DFT results

CaZr2SO8 (space group Cmmm) by HISS => bulk modulus 221 GPa
Pb3(SeO3)2Cl2 (space group C2/c) by r2SCAN => bulk modulus 31 GPa
LaYTe2 (space group R3m) by r²SCAN+rVV10 => bulk modulus 62 GPa
TaVTe4 (space group P2/m) by r²SCAN+rVV10 => bulk modulus 30 GPa
Sr8GaAl2 (space group C2/m) by r2SCAN => bulk modulus 20 GPa
A15 molybdenum by r2SCAN => bulk modulus 268 GPa [experiment: Mo (bcc, Im-3m): bulk modulus 273 GPa]
CaCrMnP2 (space group I-4m2) by r2SCAN => bulk modulus 58 GPa
SrPd2As2 (space group I4/mmm) by r2SCAN => bulk modulus 80 GPa
Y4SnSb2Se (space group P2/m) by r²SCAN+rVV10 => bulk modulus 66 GPa
RaCrS2 (space group P4/nmm) by PBEsol => bulk modulus 57 GPa
Nb3Sn2S5Se5 (space group P3m1) by rVV10 => bulk modulus 41 GPa
CuAlGeS4 (space group I-4) by r²SCAN+rVV10 => bulk modulus 56 GPa
HfNbZn2 (space group P4/mmm) by r2SCAN => bulk modulus 135 GPa
LiTi4N5 (space group C2/m) by r2SCAN => bulk modulus 253 GPa
TaFe4Pd (space group F-43m) by r2SCAN => bulk modulus 198 GPa
ordered Mg0.5Zn0.5Se0.75Te0.25 (space group Cm) by PET-OMAD-S (machine-learned potential) => bulk modulus 49 GPa
Rh7Au (space group Fm-3m) by PBEsol => bulk modulus 276 GPa
Mn5C3 (space group I4/mcm) by PBEsol => bulk modulus 378 GPa
V2IrB2 (space group Pnnm) by r2SCAN => bulk modulus 297 GPa
tetrapalladium sulfide (space group P-421c) by r2SCAN => bulk modulus 157 GPa
Ca2Bi2Se5 (space group P-3m1) by r2SCAN => bulk modulus 27 GPa
BeMoTe (space group Cmcm) by r2SCAN => bulk modulus 48 GPa
CuSnSbS4 (space group Imma) by r2SCAN => bulk modulus 71 GPa
CdY2Ag (space group Fm-3m) by LDA => bulk modulus 76 GPa
Mn3CoSi4 (space group R3) by r2SCAN => bulk modulus 186 GPa
AgW(PO4)2 (space group C2/m) by r²SCAN+U => bulk modulus 40 GPa
V7Cu (space group Im-3m) by r2SCAN => bulk modulus 191 GPa
SrBe2(PO4)2 (space group P21/c) by r2SCAN => bulk modulus 85 GPa